{"compound": "Ga₄NbTi₂", "space_group": "I4/mmm", "method": "r2SCAN meta-GGA", "convex hull distance ΔE_hull [meV atom⁻¹]": 51, "cohesive energy [eV atom⁻¹]": 4.31, "DOS at E_F [per eV per atom]": 0.48, "unrenormalised electronic heat capacity coefficient [mJ/(mol K²)]": 7.84, "mass density [g/cm^3]": 7.01}
{"compound": "MoSi₃C₄", "space_group": "Cm", "method": "PBEsol+DMFT", "Sommerfeld parameter γ [mJ/(mol K²)]": 8.776}
{"compound": "Ba4Cu2O7", "space_group": "P21/c", "method": "r2SCAN meta-GGA", "C_v(50 K) [J/(mol K)]": 68, "C_v(100 K) [J/(mol K)]": 150, "C_v(200 K) [J/(mol K)]": 239, "C_v(298 K) [J/(mol K)]": 277, "C_v(600 K) [J/(mol K)]": 311, "C_v(1000 K) [J/(mol K)]": 320}
{"compound": "Ni₅Y₂Ge₃", "space_group": "Cmc2₁", "method": "r2SCAN meta-GGA", "convex hull distance ΔE_hull [meV atom⁻¹]": 48, "cohesive energy [eV atom⁻¹]": 4.90, "DOS at E_F [per eV per atom]": 0.71, "unrenormalised electronic heat capacity coefficient [mJ/(mol K²)]": 16.6, "mass density [g/cm^3]": 7.49}
{"compound": "NiAuIn", "space_group": "Imma", "method": "r2SCAN meta-GGA", "convex hull distance ΔE_hull [meV atom⁻¹]": 24, "cohesive energy [eV atom⁻¹]": 3.65, "DOS at E_F [per eV per atom]": 0.38, "unrenormalised electronic heat capacity coefficient [mJ/(mol K²)]": 2.70, "mass density [g/cm^3]": 11.21, "ΔH_f (incl. SOC) [eV atom⁻¹]": -0.169}
{"compound": "PdCu4In3", "space_group": "P3m1", "method": "PBEsol+DMFT", "Sommerfeld parameter γ [mJ/(mol K²)]": 7.208}
{"compound": "InZn₂Ba₂", "space_group": "Cmmm", "method": "r2SCAN meta-GGA", "convex hull distance ΔE_hull [meV atom⁻¹]": 65, "cohesive energy [eV atom⁻¹]": 2.19, "DOS at E_F [per eV per atom]": 0.62, "unrenormalised electronic heat capacity coefficient [mJ/(mol K²)]": 7.35, "mass density [g/cm^3]": 5.31}
{"compound": "Ti6CSb2", "space_group": "Fm-3m", "system": "(111) surface, 4.8 Å film", "method": "PBEsol+DMFT", "Sommerfeld parameter γ [mJ/(mol K²)]": 47.592}
{"compound": "AgPd₆Rh", "space_group": "C2/m", "method": "r2SCAN meta-GGA", "convex hull distance ΔE_hull [meV atom⁻¹]": 44, "cohesive energy [eV atom⁻¹]": 4.09, "DOS at E_F [per eV per atom]": 0.98, "unrenormalised electronic heat capacity coefficient [mJ/(mol K²)]": 18.48, "mass density [g/cm^3]": 11.65}
{"compound": "Sr₃GeTe₄", "space_group": "Pmn2₁", "method": "r2SCAN+rVV10", "lattice vibrational entropy at 50 K [J/(mol K)]": 72.0, "lattice vibrational entropy at 100 K [J/(mol K)]": 170.4, "lattice vibrational entropy at 200 K [J/(mol K)]": 296.0, "lattice vibrational entropy at 298 K [J/(mol K)]": 372.8, "lattice vibrational entropy at 600 K [J/(mol K)]": 511.2, "lattice vibrational entropy at 1000 K [J/(mol K)]": 612.8}
{"compound": "Gd₂Ir₂O₇ (gadolinium iridate)", "space_group": "Fd3̄m", "method": "r2SCAN meta-GGA", "C_v(50 K) [J/(mol K)]": 38, "C_v(100 K) [J/(mol K)]": 91, "C_v(200 K) [J/(mol K)]": 169, "C_v(298 K) [J/(mol K)]": 212, "C_v(600 K) [J/(mol K)]": 255, "C_v(1000 K) [J/(mol K)]": 267}
{"compound": "NbVNi", "space_group": "Amm2", "method": "r2SCAN+DMFT at 600 K with a fixed double counting", "spectral weight on magnetic ions normalised to the total at the poorer edge of the DMFT energy gap, assigned 0 if there is no gap or a broad band sets it [%]": 0.00, "electronic heat capacity coefficient by DMFT [mJ/(mol K²)]": 7.68}
{"compound": "Mo₆CsTe₇", "space_group": "R3̄", "method": "r2SCAN+rVV10", "convex hull distance ΔE_hull [meV atom⁻¹]": 1, "cohesive energy [eV atom⁻¹]": 4.33, "DOS at E_F [per eV per atom]": 0.31, "unrenormalised electronic heat capacity coefficient [mJ/(mol K²)]": 10.4, "mass density [g/cm^3]": 6.80, "ΔH_f (incl. SOC) [eV atom⁻¹]": -0.449}
{"compound": "BiZnSr₂As", "space_group": "Cmc2₁", "method": "r2SCAN+rVV10", "lattice vibrational entropy at 50 K [J/(mol K)]": 37.5, "lattice vibrational entropy at 100 K [J/(mol K)]": 94.0, "lattice vibrational entropy at 200 K [J/(mol K)]": 170.5, "lattice vibrational entropy at 298 K [J/(mol K)]": 218.0, "lattice vibrational entropy at 600 K [J/(mol K)]": 304.0, "lattice vibrational entropy at 1000 K [J/(mol K)]": 367.5}
{"compound": "amorphous Si₀.₆₇Zr₀.₁₇Al₀.₀₉Mg₀.₀₇O₁.₁₉₁N₀.₄₆₃", "method": "r2SCAN+rVV10", "remark": "a learned potential made the glass", "vibrational entropy at 300 K [k_B per atom]": 1.66, "zero-point energy [meV atom⁻¹]": 97.2}
{"compound": "AgBO₂ (silver metaborate)", "space_group": "Cc", "method": "r2SCAN meta-GGA", "C_v(50 K) [J/(mol K)]": 22.8, "C_v(100 K) [J/(mol K)]": 36.4, "C_v(200 K) [J/(mol K)]": 52.8, "C_v(298 K) [J/(mol K)]": 64.0, "C_v(600 K) [J/(mol K)]": 83.6, "C_v(1000 K) [J/(mol K)]": 92.8}